DFT-r2SCAN run on Sc6CoAl2 in P-62m finished: elastic constant (C11) = 120 GPa, elastic constant (C12) = 61.4 GPa, elastic constant (C13) = 47.6 GPa, elastic constant (C33) = 114 GPa, elastic constant (C44) = 53.4 GPa
DFT-r2SCAN run on cubic Sc6Al2O in Fm-3m, #225 finished: elastic constant (C11) = 116 GPa, elastic constant (C12) = 67.9 GPa, elastic constant (C44) = 65.1 GPa
DFT-r2SCAN run on orthorhombic Cu2SiTe2Se in Cmc2_1, #36 finished: elastic constant (C11) = 105 GPa, elastic constant (C12) = 46.0 GPa, elastic constant (C13) = 33.3 GPa, elastic constant (C22) = 103 GPa, elastic constant (C23) = 32.1 GPa, elastic constant (C33) = 122 GPa
DFT-r2SCAN run on Pt5Ag3 in Amm2 finished: elastic constant (C11) = 328 GPa, elastic constant (C12) = 163 GPa, elastic constant (C13) = 129 GPa, elastic constant (C22) = 245 GPa, elastic constant (C23) = 176 GPa, elastic constant (C33) = 250 GPa
r2SCAN+U run on monoclinic Na2MnO2 in C2/c, #15 finished: elastic constant (C11) = 118 GPa, elastic constant (C12) = 47.9 GPa, elastic constant (C13) = 35.8 GPa, elastic constant (C22) = 80.4 GPa, elastic constant (C23) = 46.5 GPa, elastic constant (C33) = 135 GPa
r2SCAN+U+rVV10 run on triclinic Fe(CO3)(SO4) in P-1, #2 finished: elastic constant (C44) = 8.5 GPa, elastic constant (C55) = 11.8 GPa, elastic constant (C66) = 22.0 GPa, elastic constant (C14) = -1.7 GPa, elastic constant (C15) = -7.1 GPa, elastic constant (C16) = -4.8 GPa
r2SCAN+rVV10 run on monoclinic Eu3Ga2As4 in C2/c, #15 finished: elastic constant (C11) = 103 GPa, elastic constant (C12) = 26.9 GPa, elastic constant (C13) = 33.5 GPa, elastic constant (C22) = 123 GPa, elastic constant (C23) = 26.7 GPa, elastic constant (C33) = 82.5 GPa
r2SCAN+rVV10 run on CdBeTe2 in Pmc21 finished: elastic constant (C11) = 78.0 GPa, elastic constant (C12) = 35.0 GPa, elastic constant (C13) = 25.4 GPa, elastic constant (C22) = 87.6 GPa, elastic constant (C23) = 32.4 GPa, elastic constant (C33) = 102 GPa
r2SCAN+rVV10 run on Dy4Te3S4 in C2/m finished: elastic constant (C44) = 28.4 GPa, elastic constant (C55) = 34.1 GPa, elastic constant (C66) = 27.2 GPa, elastic constant (C15) = -4.2 GPa, elastic constant (C25) = 0.3 GPa, elastic constant (C35) = -3.3 GPa
DFT-r2SCAN run on monoclinic Zn2Pd3O8 in C2/m, #12 finished: elastic constant (C44) = 70.0 GPa, elastic constant (C55) = 57.5 GPa, elastic constant (C66) = 6.5 GPa, elastic constant (C15) = 21.2 GPa, elastic constant (C25) = -11.4 GPa, elastic constant (C35) = -10.9 GPa
r2SCAN+rVV10 run on orthorhombic In5As3S3 in Pmm2, #25 finished: elastic constant (C11) = 83.3 GPa, elastic constant (C12) = 12.2 GPa, elastic constant (C13) = 26.3 GPa, elastic constant (C22) = 76.4 GPa, elastic constant (C23) = 26.1 GPa, elastic constant (C33) = 46.8 GPa
DFT-r2SCAN run on Sr8PdAu2 in C2/m finished: elastic constant (C44) = 6.3 GPa, elastic constant (C55) = 12.6 GPa, elastic constant (C66) = 11.2 GPa, elastic constant (C15) = -3.3 GPa, elastic constant (C25) = 0.8 GPa, elastic constant (C35) = 1.1 GPa
DFT-r2SCAN run on orthorhombic PdAu4In2 in Cmmm, #65 finished: elastic constant (C11) = 146 GPa, elastic constant (C12) = 104 GPa, elastic constant (C13) = 111 GPa, elastic constant (C22) = 151 GPa, elastic constant (C23) = 96.9 GPa, elastic constant (C33) = 140 GPa
r2SCAN+rVV10 run on monoclinic C12H12CdN10O2 in P2_1/c, #14 finished: elastic constant (C44) = 9.2 GPa, elastic constant (C55) = 17.4 GPa, elastic constant (C66) = 15.6 GPa, elastic constant (C15) = -3.3 GPa, elastic constant (C25) = 3.2 GPa, elastic constant (C35) = -5.7 GPa
DFT-r2SCAN run on hexagonal AgBiO2 in P6_3/mmc, #194 finished: elastic constant (C11) = 127 GPa, elastic constant (C12) = 62.7 GPa, elastic constant (C13) = 86.7 GPa, elastic constant (C33) = 203 GPa, elastic constant (C44) = 6.8 GPa
r2SCAN+rVV10 run on C2H3InO5 in I-42d finished: elastic constant (C11) = 65.3 GPa, elastic constant (C12) = 16.8 GPa, elastic constant (C13) = 30.4 GPa, elastic constant (C33) = 73.5 GPa, elastic constant (C44) = 14.4 GPa, elastic constant (C66) = 1.6 GPa
DFT-r2SCAN run on orthorhombic CaGe in Cmcm, #63 finished: elastic constant (C11) = 104 GPa, elastic constant (C12) = 25.1 GPa, elastic constant (C13) = 26.7 GPa, elastic constant (C22) = 96.6 GPa, elastic constant (C23) = 27.5 GPa, elastic constant (C33) = 105 GPa
DFT-r2SCAN run on monoclinic PdPt2Te4 in C2/m, #12 finished: elastic constant (C46) = -2.4 GPa
r2SCAN+rVV10 run on tetragonal MgHgSn2P4 in I-4, #82 finished: elastic constant (C16) = -1.0 GPa
r2SCAN+rVV10 run on triclinic C3H14AgClN6OS3 in P-1, #2 finished: elastic constant (C24) = -0.4 GPa, elastic constant (C25) = -1.5 GPa, elastic constant (C26) = -5.5 GPa, elastic constant (C34) = 6.2 GPa, elastic constant (C35) = 1.0 GPa, elastic constant (C36) = -3.7 GPa
DFT-r2SCAN run on monoclinic Ca2LuRuO6 in P2_1/c, #14 finished: elastic constant (C11) = 247 GPa, elastic constant (C12) = 135 GPa, elastic constant (C13) = 86.5 GPa, elastic constant (C22) = 285 GPa, elastic constant (C23) = 85.2 GPa, elastic constant (C33) = 295 GPa
DFT-r2SCAN run on monoclinic Y6GaAs2Se3 in C2/m, #12 finished: elastic constant (C11) = 162 GPa, elastic constant (C12) = 28.7 GPa, elastic constant (C13) = 29.4 GPa, elastic constant (C22) = 129 GPa, elastic constant (C23) = 67.9 GPa, elastic constant (C33) = 135 GPa
DFT-r2SCAN run on cubic Sr2YSbO6 in Fm-3m, #225 finished: elastic constant (C11) = 306 GPa, elastic constant (C12) = 68.0 GPa, elastic constant (C44) = 52.4 GPa
DFT-r2SCAN run on tetragonal CaPdAs in I4_1md, #109 finished: elastic constant (C11) = 111 GPa, elastic constant (C12) = 48.1 GPa, elastic constant (C13) = 69.3 GPa, elastic constant (C33) = 165 GPa, elastic constant (C44) = 26.8 GPa, elastic constant (C66) = 28.7 GPa